| Compound | Space group | Theory | Result |
|---|---|---|---|
| As3Ba2Ta | Cmce, No. 64 | r2SCAN+rVV10 shifted to the HSE06 gap | refractive index at 589 nm (along a) 2.77; refractive index at 589 nm (along b) 3.99; refractive index at 589 nm (along c) 3.75 |
| IrSe4Ta | Pmn2_1, No. 31 | r2SCAN+rVV10 shifted to the HSE06 gap | refractive index at 589 nm (along a) 3.80; refractive index at 589 nm (along b) 3.84; refractive index at 589 nm (along c) 3.64 |
| FrO2Sm | R-3m, No. 166 | r2SCAN shifted to the HSE06 gap | refractive index at 589 nm (across c) 2.04; refractive index at 589 nm (along c) 1.96 |
| LuNaTe2 | P-3m1, No. 164 | r2SCAN+rVV10 shifted to the HSE06 gap | refractive index at 589 nm (across c) 2.99; refractive index at 589 nm (along c) 2.70 |
| MgCoMn3O8 | R-3m | r2SCAN+U shifted to the HSE06 gap | refractive index at 589 nm (across c) 2.61; refractive index at 589 nm (along c) 2.18 |
| CH8BLiN2O | C2/c | r2SCAN+rVV10 shifted to the HSE06 gap | refractive index at 589 nm (at 55° from c) 1.50; refractive index at 589 nm (along b) 1.60; refractive index at 589 nm (at 26° from a) 1.63 |
| K5NpO5 | C2, No. 5 | r2SCAN shifted to the HSE06 gap | refractive index at 589 nm (at 9° from a) 1.78; refractive index at 589 nm (nearly perpendicular to the ab plane) 1.82; refractive index at 589 nm (along b) 1.94 |
| MnSe4TiV | Cm, No. 8 | r2SCAN shifted to the HSE06 gap | refractive index at 589 nm (at 3° from b) 2.96; refractive index at 589 nm (perpendicular to the ab plane) 3.36; refractive index at 589 nm (at 3° from a) 3.49 |
| BiK9P4S16 | P2_12_12, No. 18 | r2SCAN shifted to the HSE06 gap + spin-orbit coupling | refractive index at 589 nm (along a) 2.24; refractive index at 589 nm (along b) 2.39; refractive index at 589 nm (along c) 2.29 |
| C21H17ClFN3O2 | P1, No. 1 | r2SCAN+rVV10 shifted to the HSE06 gap | refractive index at 589 nm (at 32° from b) 1.63; refractive index at 589 nm (at 11° from c) 1.87; refractive index at 589 nm (at 41° from a) 1.95 |
| Cs2Se4SrU | P2/m, No. 10 | r2SCAN+rVV10 shifted to the HSE06 gap | refractive index at 589 nm (at 47° from c) 2.11; refractive index at 589 nm (at 30° from a) 2.22; refractive index at 589 nm (along b) 2.26 |
| CdGdRbTe3 | Cmcm, No. 63 | r2SCAN+rVV10 shifted to the HSE06 gap | refractive index at 589 nm (along a) 2.92; refractive index at 589 nm (along b) 2.69; refractive index at 589 nm (along c) 2.90 |